With PET-OMat-S (machine-learned potential), we obtain for Au3InAl2 (space group P4/mmm) (remark: doubtful: it relaxed to a cell whose proportions differ from the given one's by over 8%) a unit cell volume of 110.5 Å³, a number of formula units Z of 1 and a volume per atom of 18.41 Å³.
Calculations on Mn2Fe2HfZrSi4 (space group C222) with SevenNet-0 (machine-learned potential) (remark: doubtful: it relaxed to a cell whose proportions differ from the given one's by over 8%) yield a unit cell volume of 281.7 Å³ and a number of formula units Z of 2.
With DFT (PBEsol), we obtain for Al2S2Te (space group I41md) a unit cell volume (20 atoms) of 497.3 Å³ and a volume per atom of 24.87 Å³.
Calculations on CsAgBeCl4 (space group P2_1/m) with r²SCAN+rVV10 yield a unit cell volume (14 atoms) of 350.3 Å³ and a volume per atom of 25.02 Å³.
With DFT (PBEsol), we obtain for MgCrCo2B4 (space group Pmmm) a unit cell volume (8 atoms) of 70.67 Å³.
Calculations on InTaF8 (space group C2) with r²SCAN+rVV10 yield a unit cell volume of 571.6 Å³ and a number of atoms in the cell of 40.
With r2SCAN meta-GGA, we obtain for LaPtSi3 (space group I4mm) a unit cell volume of 183.7 Å³ and a number of formula units Z of 2.
With PET-OMat-S+D3(BJ) (machine-learned potential), we obtain for Mg2Hg2SeS3 (space group Fmm2) a unit cell volume of 794.5 Å³, a number of formula units Z of 4 and a volume per atom of 24.83 Å³.